Computed values

At the r2SCAN with HSE06 band edges level, RhSi on Si(001) (remark: this method failed its lab check) shows an electron barrier of 0.66 eV and a hole barrier of 0.46 eV. As measured, RhSi on Si has a Schottky barrier for electrons of 0.74 eV (n-type Si) and a Schottky barrier for holes of 0.34 eV (p-type).
According to r2SCAN with HSE06 band edges, Zr₃Si₂ on diamond(001) (remark: this method failed its lab check) has an electron barrier of 3.71 eV and a hole barrier of 1.59 eV.
At the r2SCAN with HSE06 band edges level, Mo₃Si on Si(110) (remark: this method failed its lab check) shows an electron barrier of 0.52 eV and a hole barrier of 0.60 eV.
According to r2SCAN+rVV10 with HSE06 band edges, rhombohedral RbTmO₂(0001) contacted by body-centered cubic W(110) (remark: this method failed a lab check: a barrier's change between two metals on one substrate; 4f levels left out) has an electron barrier of 4.38 eV and a hole barrier of 0.74 eV.
At the r2SCAN+rVV10 with HSE06 band edges level, the wolframite-type InTaO₄(010)/Pd(001) interface shows an electron barrier of 2.32 eV.
According to r2SCAN with hybrid band edges, GaN covered by a-Al₀.₅Zr₀.₅O₁.₅N₀.₁₇ (remark: a learned potential made the glass; this method failed a lab check: barrier for electrons) has an electron barrier of 1.682 eV.
According to r2SCAN+rVV10 with HSE06 band edges, tetragonal Ba₄Sb₂O(001) contacted by tetragonal Nb₃Si(100) (remark: this method failed a lab check: a barrier's change between two metals on one substrate) has an electron barrier of 0.180 eV and a hole barrier of 0.776 eV.
At the r2SCAN+rVV10 with HSE06 band edges level, monolayer MoS2 on Cu(111) (remark: this method failed a lab check: a barrier's change between two contacts, against spectra) shows an electron barrier of 0.493 eV and a hole barrier of 1.585 eV.
According to r2SCAN+rVV10 with HSE06 band edges, 1L-WS₂ contacted by Zr(101̄0) (remark: this method failed a lab check: a barrier's change between two contacts, against spectra) has an electron barrier of 0.691 eV and a hole barrier of 1.38 eV.
According to r2SCAN with HSE06 band edges, Tl on F-terminated diamond(111) (remark: this method failed its lab check) has an electron barrier of 0.26 eV and a hole barrier of 5.04 eV.
According to r2SCAN+rVV10 with HSE06 band edges, rhombohedral GeTe(112̄0) contacted by bcc Cr(100) (remark: this method failed a lab check: a barrier's change between two metals on one substrate) has an electron barrier of 0.753 eV.
At the r2SCAN+rVV10 with HSE06 band edges level, trigonal Mg₄Ta₂O₉(0001) contacted by 3C-Ag(111) (remark: this method failed a lab check: a barrier's change between two metals on one substrate) shows an electron barrier of 2.66 eV and a hole barrier of 3.23 eV.
At the r2SCAN+rVV10 with HSE06 band edges level, monoclinic Ba₃As₁₄(010) contacted by body-centered cubic Na(110) (remark: this method failed a lab check: a barrier's change between two metals on one substrate) shows an electron barrier of 0.36 eV and a hole barrier of 1.40 eV.
According to r2SCAN with HSE06 band edges, ReSi on Si(001), with segregated C (remark: this method failed its lab check) has an electron barrier of 0.69 eV and a hole barrier of 0.42 eV.
According to r2SCAN+rVV10 with HSE06 band edges, cubic CsHgF₃(100) contacted by A15 Nb₃Au(100) (remark: this method failed a lab check: a barrier's change between two metals on one substrate) has an electron barrier of -0.225 eV and a hole barrier of 2.56 eV.
According to r2SCAN+rVV10 with HSE06 band edges, monoclinic Al₂O₃(100) contacted by hexagonal LaZn₅(101̄0) (remark: this method failed a lab check: a barrier's change between two metals on one substrate) has an electron barrier of 1.60 eV and a hole barrier of 5.03 eV.